{"formula": "trigonal Zn2Cu2Sr3Sb4", "sg": "No. 164", "case": "Hg incorporated on the Zn sublattice, site fraction 1/6", "xc": "optB88-vdW", "remark": "doubtful: it includes the strain energy of another functional's geometry", "ΔE_sub [eV]": 0.55}
{"formula": "tetragonal CrMo5W4", "sg": "No. 123", "xc": "r2SCAN meta-GGA", "Bader partial charge averaged over W sites [e]": -0.08, "Bader partial charge averaged over Mo sites [e]": 0.02, "Bader partial charge averaged over Cr sites [e]": 0.23}
{"formula": "triclinic C14H24Ag2F4O4S4", "sg": "No. 2", "case": "hole carriers", "xc": "HSE06+SOC", "thermopower S with 1e+18 carriers/cm³ at 900 K [uV/K]": 735, "thermopower S with 1e+19 carriers/cm³ at 900 K [uV/K]": 537, "thermopower S with 1e+20 carriers/cm³ at 900 K [uV/K]": 338, "thermopower S with 1e+21 carriers/cm³ at 900 K [uV/K]": 136}
{"formula": "monoclinic C6H3Li2N3O7", "sg": "No. 4", "xc": "r²SCAN+rVV10 and r²SCAN", "position of the strongest infrared absorption band [cm^-1]": 1085, "absolute infrared intensity of the most intense band [km/mol]": 1403, "total IR intensity [km/mol]": 10814, "largest ω_LO among the polar modes [cm^-1]": 3196}